r2SCAN meta-GGA predicts that Ag3TlBi2O6 (space group C2/m) has a mean separation ⟨d⟩ between thallium and its 6 closest neighbors of 2.291 Å and a mean separation ⟨d⟩ between bismuth and its 6 closest neighbors of 2.380 Å.